formula & symmetry & case & functional & remark & result \\
\hline
cubic zinc germanide Zn$_2$Ge & Fm$\bar{3}$m, No. 225 & - & DFT-HSE06 & - & calculated band gap 0.00 eV \\
monoclinic Ta-Pd-Au compound TaPd$_2$Au$_6$ & C2/m, No. 12 & - & DFT-r2SCAN & - & states at the Fermi level 0.58 per eV per atom \\
tetragonal AcB₄Co₄Y & No. 123 & - & DFT-r2SCAN & - & absorption of a small sphere in water (400 to 700 nm) 20 μm²/μm³; absorption of a small sphere in water (700 to 1350 nm) 5.8 μm²/μm³ \\
Ba(NO3)Cl & Pnma & - & DFT-r2SCAN & - & mean Bader charge (Ba) 1.68 e; mean Bader charge (N) 0.89 e; mean Bader charge (Cl) -0.78 e; mean Bader charge (O) -0.60 e \\
rhombohedral V-Nb-Pt compound V$_3$Nb$_3$Pt$_2$ & R32, No. 155 & - & DFT-PBEsol & doubtful: the average over energy may be far from the value at the Fermi level itself, and can even change the other way & density of states within about 0.2 eV of the Fermi level 1.421 states/eV per atom \\
hexagonal La-Mg-Pd-Au compound La$_3$Mg$_3$PdAu$_2$ & P$\bar{6}$2m, No. 189 & - & DFT-r2SCAN & - & quadrupole coupling size (Mg) 2.41 MHz; highest NQR line (Mg) 0.679 MHz \\
tetragonal Y-Mg-Zn compound YMg$_9$Zn$_2$ & I4$_1$/amd, No. 141 & - & DFT-r2SCAN & - & states at the Fermi level per eV per atom of its element (Y 4d) 1.52; states at the Fermi level per eV per atom of its element (Zn 3d) 0.004 \\
orthorhombic barium calcium germanide Ba$_3$CaGe$_2$ & Ibam, No. 72 & holes & HSE06+SOC & - & Seebeck coefficient at 300 K (doping 1e+18 per cm³) 398 μV/K; Seebeck coefficient at 300 K (doping 1e+19 per cm³) 215 μV/K; Seebeck coefficient at 300 K (doping 1e+20 per cm³) 97 μV/K; Seebeck coefficient at 300 K (doping 1e+21 per cm³) 30 μV/K \\
Ge2MoN4 & P-6m2 & - & DFT-r2SCAN & - & volume 11.6 Å³ per atom \\
trigonal Nb$_3$TiC$_2$Sn$_2$ & P3m1, No. 156 & - & DFT-HSE06 & doubtful: it includes the strain energy of another functional's geometry & energy of formation -0.62 eV per atom \\
trigonal niobium carbide Nb$_2$C & P$\bar{3}$m1, No. 164 & - & mBEEF & - & volume 13.9 Å³ per atom \\
hexagonal CsSrCO$_3$F & P$\bar{6}$m2, No. 187 & +0.75% (11$\bar{2}$0) biaxial strain & r²SCAN+D3(BJ)-ATM & - & static permittivity 6.5 \\
pyrite-type MgTe$_2$ & Pa$\bar{3}$, No. 205 & Mg 2p3/2 core level & DFT-HSE06 & - & binding energy from the valence band top 49.85 eV \\
YPd2Ga3 & Cmcm & - & DFT-r2SCAN & - & absorption of a small sphere in water (400 to 700 nm) 17 μm²/μm³; absorption of a small sphere in water (700 to 1350 nm) 5.8 μm²/μm³ \\
trigonal sodium copper tin chloride NaCuSnCl$_6$ & P$\bar{3}$1c, No. 163 & - & r²SCAN+rVV10 & - & field gradient Vzz (Na) -0.122 ×10²¹ V/m²; field gradient's asymmetry (Na) 0.00; quadrupole coupling size (Na) 0.306 MHz; highest NQR line (Na) 0.153 MHz; field gradient Vzz (Cu) 0.58 ×10²¹ V/m²; field gradient's asymmetry (Cu) 0.00 \\
orthorhombic calcium vanadium nitride Ca$_3$VN$_3$ & Cmcm, No. 63 & vacancy on the vanadium sublattice, at the chemical potential limit most favorable to the defect & r²SCAN with HSE06 band edges & - & formation energy with Fermi level at valence band top (charge +3) 3.83 eV; formation energy with Fermi level at valence band top (charge +2) 4.25 eV; formation energy with Fermi level at valence band top (charge 0) 5.84 eV; formation energy with Fermi level at valence band top (charge -1) 7.27 eV \\
CoIr3Ge2 & P3m1 & - & PET-OMat-S (machine-learned potential) & - & shear modulus (Hill average) 61.39 GPa; Young's modulus (Hill average) 167.1 GPa; elastic constant C11 323.4 GPa; elastic constant C12 207.2 GPa; elastic constant C13 143.8 GPa; elastic constant C33 225.6 GPa \\
cubic Fe(110) covered by tetragonal Pa(110) & - & - & r²SCAN+rVV10 & - & work of separation 4.02 J/m²; shortest distance across 2.45 Å; contact potential -1.42 eV \\
trigonal GaAl$_2$N$_2$As & P3m1, No. 156 & - & N12 & - & volume 13.4 Å³ per atom \\
inverse perovskite Ti$_3$InC & - & - & DFT-r2SCAN & - & field gradient Vzz (Ti) -11.4 ×10²¹ V/m²; field gradient's asymmetry (Ti) 0.00; quadrupole coupling size (Ti) 68.3 MHz; highest NQR line (Ti) 14.6 MHz; field gradient Vzz (In) 0.00 ×10²¹ V/m²; field gradient Vzz (C) 0.00 ×10²¹ V/m² \\
monoclinic Li₂Pb₃S₆U & No. 12 & - & DFT-r2SCAN & - & energy of formation -1.15 eV per atom \\
tetragonal calcium ruthenium antimonide CaRuSb & P4/nmm, No. 129 & - & DFT-r2SCAN & - & shear modulus 40.3 GPa; Young's modulus 102 GPa; Poisson ratio 0.27; density 6.34 g/cm³; hydrostatic bulk modulus 72.0 GPa; universal anisotropy index 1.0 \\
monoclinic Cu$_2$CdGeSe$_2$S$_2$ & C2, No. 5 & cadmium-site indium, at the chemical potential limit most favorable to the defect & r²SCAN with HSE06 band edges & - & formation energy with Fermi level at valence band top (charge +1) -0.25 eV; formation energy with Fermi level at valence band top (charge 0) 0.94 eV; formation energy with Fermi level at valence band top (charge -1) 2.89 eV \\
ScRh3Si7 & R-3c & (0001) surface, ending in 3 Si over Rh3Si & DFT-r2SCAN & - & work function 5.02 eV \\